Computed values

formula; symmetry; system; functional; theoretical band gap [eV]
SrSiV2O8; P-3, trigonal; (11-20)-oriented surface, 7.9 Å thick; BEEF-vdW; 0.00